DFT results

spinel CdCr2O4 [Fd-3m] was studied in revPBE, where its unit cell volume (56 atoms) equals 667.0 Å³ and its volume per atom equals 11.91 Å³. Within r2SCAN+rVV10, trigonal Sn(SeO4)2 [No. 147] is found to have a unit cell volume (Z = 1) of 151.4 Å³ and a volume per atom of 13.76 Å³. Within r2SCAN+rVV10, NaAlS2 [R-3m] is found to have a unit cell volume (hexagonal axes) of 211.1 Å³, a number of atoms in the cell of 12 and a volume per atom of 17.59 Å³. Within r2SCAN+D3(BJ)+SOC, gamma-Sn3N4 is found to have a unit cell volume of 731.0 Å³ and a number of formula units Z of 8. hexagonal MgGeTe2 [No. 186] was studied in r2SCAN+rVV10, where its unit cell volume (8 atoms) equals 254.7 Å³ and its volume per atom equals 31.84 Å³. orthorhombic FePt3Pd2 [No. 47] was studied in GGA-PBE, where its unit cell volume equals 179.8 Å³ and its number of atoms in the cell equals 12. Within r2SCAN+rVV10, (H3O)Cl·5H2O [Pbcm] is found to have a unit cell volume (Z = 4) of 676.8 Å³. Within GGA-PBEsol, tetragonal MoCuAl4 [No. 139] is found to have a unit cell volume (Z = 2) of 208.1 Å³. Within r2SCAN+rVV10, NiCo3S4 [P-3m1] is found to have a unit cell volume of 105.7 Å³ and a number of atoms in the cell of 8. Within r²SCAN, rhombohedral MgIn2HfO6 [No. 146] is found to have a unit cell volume (hexagonal axes) of 362.5 Å³, a number of formula units Z of 3 and a volume per atom of 12.08 Å³. cubic HfIn [No. 221] was studied in GGA-PBEsol, where its unit cell volume equals 42.15 Å³, its number of formula units Z equals 1 and its volume per atom equals 21.08 Å³. MnP-type NiSi [Pnma] was studied in r²SCAN, where its unit cell volume equals 95.11 Å³ and its number of formula units Z equals 4. Ta6Fe7 mu phase was studied in r²SCAN (remark: doubtful), where its unit cell volume (hexagonal axes, 39 atoms) equals 555.9 Å³ and its volume per atom equals 14.25 Å³. Within rigid-ion Morse (force field), trigonal BaSc2Si2O8 [No. 165] (remark: doubtful: it relaxed to a cell whose proportions differ from the given one's by over 8%) is found to have a unit cell volume of 441.2 Å³, a number of atoms in the cell of 26 and a volume per atom of 16.97 Å³. Within r2SCAN+D3(BJ)-ATM, Zr4AlB7 [P-6m2] is found to have a unit cell volume of 133.5 Å³ and a number of atoms in the cell of 12. Within GGA-PBEsol, cubic Ba2ZnTeO6 [No. 225] is found to have a unit cell volume of 534.6 Å³ and a number of formula units Z of 4. monoclinic SnTaNbO6 [No. 8] was studied in MACE-MPA-0 (machine-learned potential), where its unit cell volume (Z = 2) equals 275.9 Å³. La2Zn2O5 [Pnma] was studied in r2SCAN+rVV10, where its unit cell volume equals 493.6 Å³ and its number of formula units Z equals 4. Within r2SCAN+SOC, tetragonal BaCaTi2O6 [No. 123] is found to have a unit cell volume of 120.9 Å³, a number of formula units Z of 1 and a volume per atom of 12.09 Å³. Within r²SCAN, orthorhombic ZnSiSbAs [No. 24] is found to have a unit cell volume of 390.8 Å³, a number of atoms in the cell of 16 and a volume per atom of 24.42 Å³. LuRhSn [P-62m] was studied in r²SCAN, where its unit cell volume equals 180.1 Å³, its number of formula units Z equals 3 and its volume per atom equals 20.01 Å³. trigonal InAlN2 [No. 156] was studied in PET-OMAD-S (machine-learned potential), where its unit cell volume equals 51.68 Å³ and its number of formula units Z equals 1. 3R-MoS2 was studied in GFN1-xTB (tight binding) (remark: doubtful: it relaxed to a cell whose proportions differ from the given one's by over 8%), where its unit cell volume (hexagonal axes, Z = 3) equals 160.2 Å³ and its volume per atom equals 17.80 Å³. monoclinic CsAuTe2Se [No. 15] was studied in r2SCAN+D4+SOC, where its unit cell volume equals 730.2 Å³ and its number of atoms in the cell equals 20. monoclinic MgZr4N6 [No. 12] was studied in r²SCAN, where its unit cell volume equals 283.4 Å³ and its number of formula units Z equals 2. Within PET-MAD-S 1.6 (machine-learned potential), triclinic Ca4HfZr3Te12 [No. 2] is found to have a unit cell volume of 623.9 Å³, a number of atoms in the cell of 20 and a volume per atom of 31.19 Å³. Within GGA-PBEsol, monoclinic Cu3Co4Ru [No. 8] is found to have a unit cell volume of 179.5 Å³ and a number of formula units Z of 2. Within r²SCAN, monoclinic Y3RuGe3 [No. 12] is found to have a unit cell volume (28 atoms) of 595.0 Å³ and a volume per atom of 21.25 Å³. Within GGA-PBE, orthorhombic SnSi3O8 [No. 44] is found to have a unit cell volume of 440.9 Å³, a number of formula units Z of 4 and a volume per atom of 9.186 Å³. Within r2SCANh, orthorhombic Mg2SnGeN4 [No. 31] is found to have a unit cell volume of 202.1 Å³ and a number of atoms in the cell of 16. orthorhombic AgHg2InTe2Se2 [No. 42] was studied in PET-MAD-S 1.6 (machine-learned potential), where its unit cell volume (32 atoms) equals 1015 Å³. Within AM05, cubic GeSiO4 [No. 216] is found to have a unit cell volume of 464.3 Å³ and a number of atoms in the cell of 24.